Task: estimate the MACE-MPA-0 (machine-learned potential) result for TiRhIrAl in P4mm, tetragonal.
Answer: ΔEf -0.95 eV atom⁻¹

Q: What does r²SCAN+rVV10 give for Tl₃SnCl₅ in C2/m, monoclinic?
A: The ΔEf is -1.19 eV atom⁻¹.

Q: What does DFT (r2SCAN) give for LiSc2Rh in Fm-3m?
A: The ΔEf is -0.55 eV atom⁻¹.

Task: estimate the DFT (r2SCAN) result for Pt₅AgP in P4/mmm, tetragonal.
Answer: ΔEf -0.22 eV atom⁻¹

Q: What does DFT (LDA) give for Hf₂HgB₂Te in P3m1, trigonal?
A: The ΔEf is -0.62 eV atom⁻¹.

Task: estimate the HSEsol result for Li₂BaMg₂Te₄ in P2/m, monoclinic.
Answer: ΔEf -1.24 eV atom⁻¹

Task: estimate the r²SCAN+U result for Cs₂CrF₆ in Fm3̄m, cubic.
Answer: ΔEf -2.99 eV atom⁻¹

Q: What does rSCAN give for Ga2AlP2Sb in Cm (remark: doubtful: it includes the strain energy of another functional's geometry)?
A: The ΔEf is -0.44 eV atom⁻¹.

Task: estimate the PET-OMAD-S (machine-learned potential) result for Ti₃Sb in Pm3̄n, cubic.
Answer: ΔEf -0.44 eV atom⁻¹

Q: What does r²SCAN+rVV10 give for arsenopyrite-type RuSbTe in P2₁/c, monoclinic?
A: The ΔEf is -0.37 eV atom⁻¹.

Task: estimate the DFT (r2SCAN) result for K₂NaOsO₆ in Fm3̄m, cubic.
Answer: ΔEf -1.38 eV atom⁻¹

Q: What does SevenNet-l3i5 (machine-learned potential) give for CoZrNi₂Si₄ in Pm, monoclinic (remark: doubtful: it relaxed to a cell whose proportions differ from the given one's by over 8%)?
A: The ΔEf is -0.54 eV atom⁻¹.